Simulation summary

According to HSE06, substitutional Cl on the O site (Cl_O) in amorphous Ga40O60 (at.%) (site-averaged, EF at the VBM, chemical potentials referenced to molecular Cl2 and O2) (remark: this method failed its lab check; a learned potential made the glass; only 3 of 6 sites gave a value; the carrier often lies away from the defect) has a formation energy (charge 0) of 4.16 eV. At the HSE06 level, H on N's site in amorphous Si2N2O (mean over sites, Fermi level at the valence band's top, against H2 molecules and N2 molecules) (remark: this method failed its lab check in oxides; a learned potential made the glass; a lower structure may be missing) shows a formation energy (charge +2) of 0.45 eV, a formation energy (charge +1) of 2.04 eV, a formation energy (charge 0) of 3.46 eV and a formation energy (charge -1) of 7.25 eV. According to HSE06, F in an interstitial position (F_i) in amorphous Al42.86N14.29O42.86 (at.%) (site mean, εF = ε_VBM, chemical potential taken from the total energy of the F2 molecule) (remark: this method failed its lab check in oxides; a learned potential made the glass) has a formation energy (charge -1) of -0.60 eV.